Calculated properties

crystal; space group; case; theory; wavenumber of the lowest-lying optical phonon at the Brillouin zone centre (negative if imaginary) [cm-1]
scandium indium oxide ScInO3; #194; -; r²SCAN; -121.2
Mg2H2O3; #164; ε = -3% along [11-20], all other strain components zero; r2SCAN+D3(BJ); 153.9
lead cadmium tin selenide PbCdSn2Se4; #10; (001) biaxial strain, ε = -0.8%; GGA-PBEsol; 33.72
NiCu6; C2/m; -; MACE-MPA-0 (machine-learned potential); 104.5
LaCuOTe; #129; -; GGA-PBEsol; 25.16
intermetallic PtIr2CuAl4; #99; -; PET-OMat-S (machine-learned potential); 58.23
lead selenide Pb3Se4; #55; -; LDA; 25.98
hexagonal MoP; -; (11-20) biaxial strain, ε∥ = +3%, ε⊥ = 0; HSE; 368.5